| Crystal | Space group | Functional | Result |
|---|---|---|---|
| HfSnSe4 | I-4 | MACE-MPA-0 (machine-learned potential) | unit-cell volume (12 atoms) 388.5 Å³ |
| tetragonal NpYCN | #129 | r²SCAN | volume of the conventional unit cell (Z = 2) 123.9 Å³ |
| monoclinic EuKPSe4 | #11 | B3LYP | unit cell volume (14 atoms) 464.2 Å³; volume per atom 33.16 Å³ |
| PbFCl-type LaSeF | - | SevenNet-l3i5 (machine-learned potential) | cell volume V (6 atoms) 124.9 Å³ |